1. sodium tetratungstate (Cm, #8): r²SCAN+rVV10 magnetic moment 0.00 μB per formula unit
2. CuSeO4·H2O (P-1, #2): r²SCAN+rVV10 magnetic moment 0.00 μB per formula unit
3. ZrFeS2 (Pmma): r2SCAN meta-GGA (remark: not the ground state) magnetic moment 2.87 μB per formula unit
4. trititanium pentoxide (Cmc2_1, #36): r²SCAN+U magnetic moment 0.00 μB per formula unit